- orthorhombic TiTaCo<sub>4</sub>Ir<sub>2</sub> [Pmm2]: PBEsol unit cell volume 99.39 Å³, number of formula units Z 1
- rhombohedral BaSrNI [R-3m]: r²SCAN+rVV10 cell volume V (hexagonal axes) 691.7 Å³, number of atoms in the cell 24
- rhombohedral ordered TiS<sub>1.75</sub>Se<sub>0.25</sub> [R3m]: PBEsol unit cell volume (hexagonal axes, 36 atoms) 678.5 Å³
- triclinic C<sub>4</sub>H<sub>12</sub>Br<sub>6</sub>O<sub>4</sub>Ta<sub>2</sub> [P-1]: rVV10 unit cell volume (28 atoms) 410.3 Å³
- LiSbTe2 [Imma]: PET-OMat-S (machine-learned potential) unit cell volume 913.7 Å³, number of atoms in the cell 32
- Cu2BeSiTe3Se [P1]: r2SCAN unit cell volume 189.0 Å³, number of formula units Z 1, volume per atom 23.63 Å³
- monoclinic H<sub>4</sub>MnO<sub>2</sub>Cl<sub>2</sub> [C2/m]: PBEsol (remark: not the ground state) unit-cell volume 227.5 Å³, number of formula units Z 2, volume per atom 12.64 Å³
- monoclinic LiNb<sub>13</sub>O<sub>33</sub> [C2/m]: r2SCAN cell volume V 1324 Å³, number of formula units Z 2
- tetragonal Pb<sub>2</sub>TiTaO<sub>6</sub> [P4/mmm]: MACE-MPA-0 (machine-learned potential) unit-cell volume (10 atoms) 132.7 Å³
- Zr3CoBi [P21/m]: PET-OMat-S (machine-learned potential) unit cell volume 216.2 Å³, number of atoms in the cell 10
- CaMg6Ga6 [Immm]: r2SCAN conventional cell volume (Z = 2) 517.4 Å³
- trigonal SnZnSeTe [P3m1]: WC conventional cell volume (Z = 1) 131.6 Å³
- hexagonal SrAl<sub>2</sub>Si<sub>2</sub> [P6<sub>3</sub>/mmc]: r2SCAN cell volume V (10 atoms) 226.4 Å³
- monoclinic MgZn<sub>5</sub>Se<sub>6</sub> [Cm]: PBE volume of the unit cell (Z = 2) 580.7 Å³
- Hg2SSe [P-4m2]: HSE12 unit cell volume 219.8 Å³, number of formula units Z 2
- CaMnF6 [Fm-3m]: PET-OMat-S (machine-learned potential) unit cell volume 552.6 Å³, number of formula units Z 4
- Y3GaN4 [P3m1]: PBEsol unit cell volume (Z = 1) 128.0 Å³
- monoclinic MgZnPb<sub>2</sub>Br<sub>8</sub> [C2/m]: rVV10 unit cell volume 741.1 Å³, number of formula units Z 2, volume per atom 30.88 Å³
- orthorhombic Sr<sub>3</sub>Rh<sub>8</sub>O<sub>16</sub> [Pmm2]: r2SCAN volume of the conventional unit cell (27 atoms) 372.3 Å³
- monoclinic Zn<sub>15</sub>Ni<sub>13</sub>Co<sub>2</sub>O<sub>30</sub>(OH)<sub>2</sub> [Cm]: r²SCAN+U cell volume V 1207 Å³, number of atoms in the cell 128, volume per atom 9.430 Å³
- tetragonal YVSe<sub>4</sub> [I4<sub>1</sub>/amd]: LDA unit-cell volume 623.7 Å³, number of formula units Z 4
- triclinic AgBiW<sub>2</sub>O<sub>8</sub> [P-1]: PBEsol volume of the unit cell (12 atoms) 162.2 Å³
- monoclinic Ta<sub>2</sub>Cl [C2/m]: PET-MAD-S 1.6 (machine-learned potential) volume of the unit cell 103.3 Å³, number of atoms in the cell 6
- NaIH6 [R-3m]: r²SCAN0+SOC volume of the unit cell (hexagonal axes) 446.7 Å³, number of atoms in the cell 24
- Y2ScFe9 [R-3m]: r2SCAN unit cell volume (hexagonal axes, Z = 3) 551.3 Å³, volume per atom 15.31 Å³
- orthorhombic Li<sub>2</sub>CaTiO<sub>4</sub> [Pmn2<sub>1</sub>]: r²SCAN+U cell volume 189.1 Å³, number of atoms in the cell 16
- Co4PtNi [P-6m2]: HSE06 unit cell volume 77.24 Å³, number of formula units Z 1, volume per atom 12.87 Å³
- orthorhombic Rb<sub>2</sub>KAlP<sub>2</sub> [Ibam]: r²SCAN+rVV10 unit cell volume 713.3 Å³, number of atoms in the cell 24
- Cs2HfClBr5 [I4mm]: r2SCAN cell volume V 645.9 Å³, number of atoms in the cell 18
- α-GeSe: RPBE (remark: it relaxed far from the starting structure) cell volume V (Z = 4) 294.5 Å³, volume per atom 36.81 Å³
- Cu3TaAs2I2 [Cmm2]: PET-MAD-S 1.6 (machine-learned potential) unit cell volume (16 atoms) 405.5 Å³
- hexagonal BaSi<sub>2</sub> [P6/mmm]: TPSS cell volume 74.11 Å³, number of atoms in the cell 3